DFT results

[r2SCAN+rVV10 shifted to the HSE06 gap] C12H24CdCl6N4O2 (P-1): static refractive index n(0) = 1.73, ε∞ = 3.00, RI at 589 nm = 1.77, double refraction at long wavelengths = 0.175, Δn(589 nm) = 0.193, Abbe's number = 31